Mn2Ni9Ir (P4/mmm) by r2SCAN → manganese 3d density of states at the Fermi energy per eV per manganese atom 0.13, nickel 3d density of states at the Fermi energy per eV per nickel atom 0.62, iridium 5d density of states at the Fermi energy per eV per iridium atom 0.88
RuSb₄ (No. 20) by optB88-vdW → atomic volume 27 Å³/atom
YScSe (No. 129), -1.6% biaxial strain in the (001) plane by PBEsol → DOS within ~0.2 eV of EF 0.773 states/eV per atom, total energy per atom referenced to zero strain 6.263 meV/atom, average in-plane normal stress (+ tensile, − compressive) -3.027 GPa
B2 TiCu (Pm-3m) by r2SCAN → titanium 3d density of states at the Fermi energy per eV per titanium atom 0.54, copper 3d density of states at the Fermi energy per eV per copper atom 0.085
Sc4Hf2Zr (Immm) by r2SCAN → closest Hf–Hf contact distance 2.81 Å, Sc–Hf nearest-neighbor distance 2.92 Å, closest Sc–Sc contact distance 3.20 Å, closest Zr–Zr contact distance 3.20 Å
Ga2SnO4 (Ama2), (120) surface, ending in half a plane of O over O and Ga, from the bulk band edges by r2SCAN → surface ionization energy 6.8 eV
C₆H₁₆F₂N₄O₂ (No. 1) by HSE06 → calculated lowest direct bandgap 6.77 eV, calculated band gap including spin-orbit coupling 6.77 eV
Ba₂IrPtO₆ (No. 164) by MS-PBEl → calculated band gap 0.0 eV
VFeRhIr (I-4m2) by r2SCAN → bulk modulus B0 242 GPa
diamond-cubic Ge (Fd-3m), interstitial H next to interstitial H by r2SCAN → pairing energy for Hᵢ¹⁻ + Hᵢ¹⁺ ⇌ (Hᵢ-Hᵢ)⁰ (positive = bound) 2.03 eV
Bi₄Mn₃ScO₁₂ (No. 5) by r2SCAN+U → Mn–O nearest-neighbor distance 1.92 Å, Sc–O nearest-neighbor distance 2.03 Å, Bi–O nearest-neighbor distance 2.17 Å
zinc blende GaP, complex of O replacing P and Si replacing Ga by HSE06 (remark: shallow levels aren't counted) → most positive stable charge state 2 e
Tm₆UO₁₂ (No. 148) by r2SCAN → one-dimensional rms displacement of Tm atoms at 0 K 0.030 Å, one-dimensional rms displacement of U atoms at 0 K 0.024 Å, one-dimensional rms displacement of O atoms at 0 K 0.055 Å
LaIr (R-3m) by r2SCAN → crystallographic density Dx 8.883 g/cm3, average nearest-neighbor distance ⟨dNN⟩ 2.821 Å, lattice parameter a 4.367 Å, unit-cell parameter c 22.48 Å, mean Ir-site bond distance (CN = 3) 2.522 Å
BaMg2Ti2O7 (Imm2), (010) surface, ending in TiO2 over O, from the bulk band edges by r2SCAN → surface ionization energy 5.9 eV
Na2PbUO6 (R3) by HSE06 → calculated lowest direct bandgap 3.07 eV, calculated band gap including spin-orbit coupling 2.76 eV, calculated minimum vertical band gap in the presence of SOC 2.76 eV